{"compound": "CdIn2SiO6", "space_group": "R3", "system": "+4.5% uniaxial strain along [0001], other dimensions held", "method": "GW (G₀W₀@r2SCAN)", "theoretical E_g^dir [eV]": 2.509}